Ga2La in Fd-3m, No. 227
functional: r2SCAN
theoretical band-gap energy: 0.00 eV
observed: Ga2La (P6/mmm): band gap 0 eV (a metal, no gap)

Pt3AgF16 in P-1, No. 2
functional: r2SCAN
atomic volume: 13.8 Å3/atom

VMn5O12 in C2/m, No. 12
functional: r²SCAN+U+rVV10
average QTAIM atomic volume of Mn: 6.8 Å^3
average QTAIM atomic volume of V: 6.8 Å^3
average QTAIM atomic volume of O: 12.4 Å^3

Cu5RuZr6 in Cmmm, No. 65
functional: r2SCAN
Bader partial charge averaged over Zr sites: 1.33 e
Bader partial charge averaged over Ru sites: -1.95 e
Bader partial charge averaged over Cu sites: -1.20 e

Os7Ra2O18 in P-1, No. 2, Mössbauer signal from 189Os nuclei
functional: r2SCAN
⟨δ⟩ relative to a ¹⁸⁹Ir Mössbauer source: 0.37 mm/s

ZnNb2C in P63/mmc, No. 194, biaxial ε_∥ = +2%, (10-10) plane
functional: WC
atomic volume: 14.6 Å3/atom

SrCaZnF6 in P-31c
functional: r2SCAN
energy above the ground-state hull: 72 meV/atom
E_coh: 4.80 eV/atom
ρ_calc: 3.66 g/cm^3

GdCsSiS4(011) surface in P212121, No. 19, top layer a half layer of S, then a half layer of Gd, S, Si, a half layer of S and S, from the bulk band edges
functional: r²SCAN+rVV10
surface electron affinity χ: 3.02 eV

Na2SiH6 in Fm-3m
functional: r2SCAN
energy above the ground-state hull: 0.0 meV/atom
E_coh: 2.45 eV/atom
ρ_calc: 1.51 g/cm^3

In5Cr2Ti4 in P2/m, No. 10
functional: r2SCAN
magnetic moment: 0.00 μB/atom

Pt2NiCo in P-6m2, No. 187
functional: PBEsol
remark: doubtful: two programs disagree under PBEsol
DOS within ~0.2 eV of E_F: 1.262 states/eV per atom

CuCoNb2 in I4/mmm, No. 139, [110] axis strained uniaxially by -1.5%
functional: HSE06
atomic volume: 14.3 Å3/atom